When Al₁₃Cu₂W₅ (No. 87) is calculated with r²SCAN, the magnetic moment per atom is 0.00 μB/atom.